Bi2Te (P-3m1) | r²SCAN+D4 | magnetic moment 0.00 μB per formula unit
Pb2ZrMoO6 (C2) | r²SCAN+U | magnetic moment 0.00 μB per formula unit
Hg3BeS4 (P42/mcm) | r²SCAN+rVV10 | magnetic moment 0.00 μB per formula unit
NaLiCoN (Pmmm) | r2SCAN | magnetic moment 0.00 μB per formula unit
NiHfO3 (R-3) | r2SCAN (remark: other calculations of this phase find no net moment) | magnetic moment 2.0 μB per formula unit
NbCo2Ir (Fm-3m) | WC (remark: another spin order may be lower) | magnetic moment 2.12 μB per formula unit
Cs2Hf2O5 (C2/m) | r²SCAN+rVV10 | magnetic moment 0.00 μB per formula unit
NbSeS (R3m) | r²SCAN+rVV10 | magnetic moment 0.00 μB per formula unit
HfSnTe4 (Cmc21) | r²SCAN+rVV10 | magnetic moment 0.00 μB per formula unit
LaAs (Cmcm) | PBE | magnetic moment 0.00 μB per formula unit
Hf2Fe6B (Fm-3m) | r2SCAN (remark: another spin order may be lower) | magnetic moment 8.94 μB per formula unit
Ba2CuO2Cl (R-3m) | r²SCAN+rVV10 | magnetic moment 0.00 μB per formula unit
Pd4VSi (Pmmn) | PBE (remark: not the ground state) | magnetic moment 1.53 μB per formula unit
BaMoF6 (R-3m) | optB86b-vdW (remark: another spin order may be lower) | magnetic moment 2.0 μB per formula unit
Ru4FeAl5 (P4/mmm) | PBEsol (remark: other calculations of this phase find no net moment) | magnetic moment 0.98 μB per formula unit
YRhWO6 (Pna21) | r2SCAN | magnetic moment 0.00 μB per formula unit
YCo9In2 (P4/mbm) | PBE (remark: another spin order may be lower) | magnetic moment 11.80 μB per formula unit
MnNbP2 (P-3m1) | AM05 (remark: another spin order may be lower) | magnetic moment 1.62 μB per formula unit
hexagonal GeO2 | r2SCAN | magnetic moment 0.00 μB per formula unit
LaPtSi3 (P4/nmm) | r2SCAN | magnetic moment 0.00 μB per formula unit
NaSn2I4Br (Cmcm) | r2SCAN | magnetic moment 0.00 μB per formula unit
Ti5Au2Al (I4/mmm) | r2SCAN | magnetic moment 0.00 μB per formula unit
Hf5V4Fe11 (I4/m) | PBE (remark: another spin order may be lower) | magnetic moment 7.56 μB per formula unit
Pr3AsBr3 (I4132) | r²SCAN+rVV10 (remark: 4f moments left out) | magnetic moment 0.00 μB per formula unit
MgSiAsP (Cc) | r²SCAN+rVV10 | magnetic moment 0.00 μB per formula unit
BaAgSb (P63/mmc) | r²SCAN+rVV10 | magnetic moment 0.00 μB per formula unit
RbMnSb (P4/nmm) | rMS-RPBEl (remark: not the ground state) | magnetic moment 4.90 μB per formula unit
pyrochlore Y2Ru2O7 | r2SCAN (remark: the magnetic order is undecided) | magnetic moment 0.00 μB per formula unit
Sr2RuZrO6 (I4/m) | PBE (remark: another spin order may be lower) | magnetic moment 1.99 μB per formula unit
LiTiOF3 (Pna21) | r2SCAN | magnetic moment 0.00 μB per formula unit
CsMn4As3 (P4/mmm) | r2SCAN | magnetic moment 0.00 μB per formula unit
Ta2Mo (P-3m1) | r2SCAN | magnetic moment 0.00 μB per formula unit